compound  space group  system  functional  remark  result
CaFe2Sb2(PO4)6  R-3  -  r2SCAN+U  -  Fe-site μ_spin magnitude (incl. SOC) 4.05 μ_B
PaTcO5  C2/c  -  r2SCAN  -  average Bader volume of Pa 15.5 Å^3; average Bader volume of Tc 9.7 Å^3; average Bader volume of O 14.1 Å^3
AmSn3I8  P3m1  -  r2SCAN+rVV10 shifted to the HSE06 gap  -  computed energy difference ΔE (absorption onset minus band gap) 0.28 eV; direct-transition absorption onset at α = 10 × 10⁴ cm⁻¹ 3.67 eV; direct-transition absorption coefficient α(589 nm) 3.2 per μm; ideal solar conversion efficiency of a 0.5 micron thick PV cell without phonon-assisted absorption 23.5 %
RbTlBr2  P4/mmm  -  r2SCAN shifted to the HSE06 gap + SOC  -  static refractive index n(0) 2.10; high-frequency dielectric constant 4.39; RI at 589 nm 2.21; Δn (long-wavelength limit) 0.005; birefringence at a wavelength of 589 nm 0.013; direct-transition absorption onset at α = 1 × 10⁴ cm⁻¹ 3.13 eV
SrZnSn  P63/mmc  -  r2SCAN  -  computed band-gap energy (incl. SOC) 0.00 eV
CsBaBr3  I4/mcm  -  PBEsol  doubtful  orientationally averaged effective hole mass (harmonic average) 1.675 m_0
Li6FeN4  P42/nmc  -  r2SCAN  -  C11 205 GPa; C12 44.9 GPa; C13 36.3 GPa; C33 175 GPa; C44 74.9 GPa; C66 79.3 GPa
CaGa2Se4  Fddd  Mg on Ga's site, site 32h at 0.08 0.3 0.25  r2SCAN with HSE06 band edges  further charges may be stable  ZPL position for electron capture by a center of charge 0 2.57 eV; d_FC (electron capture, initial charge state 0) 0.51 eV; average vibrational quantum for electron capture by a centre of charge 0 24 meV; lower bound to the Huang-Rhys S factor for electron capture at a centre in charge state 0 21.4; classical energy barrier to non-radiative electron capture by the defect in charge state 0 2.05 eV; peak emission energy E_em for electron capture at charge 0 (if radiative) 2.06 eV
Ru2ZrGe  Fm-3m  temperature: 300  Boltzmann equation in PET-OMAD, on a structure that the potential relaxed and DFT didn't  -  off-diagonal share of the lattice thermal conductivity at 300 K in an MLIP-based BTE calculation 0.85 %; τ_4ph⁻¹/τ_tot⁻¹ for heat-carrying phonons at T = 300 K (machine-learned potential, Boltzmann equation) 11.7 %; MFP below which phonons contribute 50% of κ_lat at 300 K (ML potential, BTE) 24.6 nm; κ_ph(300 K) along a from Boltzmann transport with a machine-learned force field 21.38 W/m·K; MLIP-based phonon thermal conductivity in the b direction at 300 K from Boltzmann transport theory 21.38 W/m·K; c-axis lattice thermal conductivity at 300 K from the Boltzmann transport equation with a machine-learned potential 21.38 W/m·K
I-42d CuAlTe2(001) on P-1 Nb2Se9(001)  -  -  r2SCAN+rVV10 with HSE06 band edges  -  band offset VBM(CuAlTe2) − VBM(Nb2Se9) 0.36 eV; band offset CBM(CuAlTe2) − CBM(Nb2Se9) 0.98 eV
Cs2BaNpO5  Immm  -  r2SCAN+U  -  convex hull distance ΔE_hull 30 meV/atom; theoretical density 6.40 g/cm3
bilayer with LaOCl on top of ZrS3  -  -  r2SCAN+rVV10 with HSE06 band edges  -  band offset CBM(LaOCl) − CBM(ZrS3) 2.46 eV
SrNiGe  C2/m  -  r2SCAN  metallic, and in good metals electrons carry most of the heat  B/G 1.87; speed of longitudinal sound waves 4.03 km/s; shear sound velocity 2.25 km/s; Debye sound velocity v_D 2.51 km/s; Debye temperature θ_D 264 K; minimum phonon thermal conductivity 0.59 W/m·K
OsTe2  -  (010) film, about 13 Å thick, with Se for the outermost Te  r2SCAN  -  CBM depth below vacuum 4.69 eV
MgFe2PdO6  R3  -  r2SCAN+U  -  formation enthalpy -1.63 eV/atom
β-Si3N4  P63/m  O_N-Mg_Si pair  r2SCAN  -  lowest total energy found for defects 3.38 Å apart minus that of the nearest pair in the -1 charge state 1.58 eV; lowest total energy found for defects 3.91 Å apart minus that of the nearest pair in the -1 charge state 1.55 eV